## RuTeSe in P2₁3
HSEsol results
cell volume V (12 atoms): 229.3 Å³
volume per atom: 19.11 Å³

## AlTlPAs in R3m
DFT (PBEsol) results
cell volume V (hexagonal axes, 12 atoms): 298.5 Å³